First-principles data

## Ni8As2P (C2/m), +1.6% biaxial strain in the (001) plane, other dimensions held
HSE06 results
calculated band gap: 0.00 eV

## Au2GeSe3 (Imm2)
rev-vdW-DF2 results
calculated band gap: 0.00 eV

## Mo2CSi (Pmm2)
WC results
calculated band gap: 0.00 eV

## K3MnZr2S6 (C2/m)
r2SCAN results
calculated band gap: 0.00 eV

## Tl3La2PuS6 (C2/m)
HSE06 results
calculated band gap: 2.59 eV

## Mg2Cu (Fddd)
r2SCAN+rVV10 results
calculated band gap: 0.00 eV
observed: band gap = 0 eV (metallic, no gap)

## Sr4Sn3O10 (I4/mmm)
HSE06 results
calculated band gap: 3.61 eV

## Pb3TiO6 (Cmc21)
HSE06 results
calculated band gap: 1.97 eV

## Ca2SnS3 (P-3m1)
HSE06 results
calculated band gap: 2.27 eV

## NaH3N3C3O3Cl (R3m), -0.75% biaxial strain in the (0001) plane
GW (G0W0 from HSE06) results
calculated band gap: 8.95 eV

## ordered Hg0.5Zn0.5Se0.75Te0.25 (C2)
r2SCAN results
calculated band gap: 0.39 eV

## TiCoSi4 (R-3m), (11-20) surface plane, slab thickness = 3.6 Å
HSEsol results
calculated band gap: 0.00 eV

## AgMg2AlSe4 (I-42m)
HSE06 results
calculated band gap: 2.86 eV

## Nb2Pd3Se8 (Pbam)
HSE06 results
calculated band gap: 1.01 eV

## CrMnAs2 (P-3m1)
HSE06 results
calculated band gap: 0.00 eV

## MgY3O (Pm-3m), on the lattice of MgSc3O
LDA results
calculated band gap: 0.00 eV

## ordered PbS0.5Se0.25Te0.25 (R-3m)
HSE06 results
calculated band gap: 0.90 eV

## MgScIr2Ga2, (11-20) film, about 9 Å thick, with Ge for the outermost Ga
HSE06 results
calculated band gap: 0.00 eV

## HfZrSbAs (P-6m2)
HSE06 results
calculated band gap: 0.00 eV

## Fe4Pt4Ni (I4/mmm), (100) surface plane, slab thickness = 12.1 Å
HSE06 results
calculated band gap: 0.00 eV

## Ca10AlTi8NbSi10O50 (P-1)
r2SCAN+rVV10 results
calculated band gap: 3.42 eV

## VWO5 (Cm)
PBEsol results
calculated band gap: 0.00 eV

## K3UI2Br6 (C2/m)
HSE06 results
calculated band gap: 1.53 eV

## Rb2Sn2(NH3) (P21/c)
HSE06 results
calculated band gap: 1.71 eV